| Crystal | Space group | Theory | Result |
|---|---|---|---|
| Nb₂PtS₄Se₂ | C2/m, no. 12 | r2SCAN+rVV10 | E above hull 44 meV per atom; cohesive energy 5.07 eV per atom; total DOS at the Fermi energy 0.16 per eV per atom; γ_band 3.42 mJ/(mol K²); density 5.97 g/cm^3; ΔE_f with SOC -0.915 eV per atom |
| AlPd₃Zr₂ | P6₃/mmc, no. 194 | r2SCAN meta-GGA | E above hull 79 meV per atom; cohesive energy 5.27 eV per atom; total DOS at the Fermi energy 0.62 per eV per atom; γ_band 8.82 mJ/(mol K²); density 8.57 g/cm^3 |
| ZnAu2SiTe4 | I-42m | r2SCAN+rVV10 | E above hull 103 meV per atom; cohesive energy 3.11 eV per atom; total DOS at the Fermi energy 0.005 per eV per atom; γ_band 0.088 mJ/(mol K²); density 7.16 g/cm^3; ΔE_f with SOC -0.081 eV per atom |
| Rh2Pt3Cu3 | Immm | r2SCAN meta-GGA | E above hull 65 meV per atom; cohesive energy 5.02 eV per atom; total DOS at the Fermi energy 0.62 per eV per atom; γ_band 11.68 mJ/(mol K²); density 14.93 g/cm^3; ΔE_f with SOC -0.067 eV per atom |
| LaPdSr₂ | P4/nmm, no. 129 | r2SCAN meta-GGA | E above hull 32 meV per atom; cohesive energy 3.30 eV per atom; total DOS at the Fermi energy 0.72 per eV per atom; γ_band 6.76 mJ/(mol K²); density 4.15 g/cm^3 |
| Ti5CuSb2 | I4/mcm | r2SCAN meta-GGA | E above hull 17 meV per atom; cohesive energy 4.50 eV per atom; total DOS at the Fermi energy 0.81 per eV per atom; γ_band 15.20 mJ/(mol K²); density 6.53 g/cm^3; ΔE_f with SOC -0.444 eV per atom |
| Cr₂MnRu | P4mm, no. 99 | r2SCAN meta-GGA | E above hull 83 meV per atom; cohesive energy 4.12 eV per atom; total DOS at the Fermi energy 0.33 per eV per atom; γ_band 3.08 mJ/(mol K²); density 8.03 g/cm^3 |
| Ca₂Pt₃Sn₄Zn | P-4m2, no. 115 | r2SCAN meta-GGA | E above hull 80 meV per atom; cohesive energy 4.27 eV per atom; total DOS at the Fermi energy 0.42 per eV per atom; γ_band 9.9 mJ/(mol K²); density 8.96 g/cm^3; ΔE_f with SOC -0.675 eV per atom |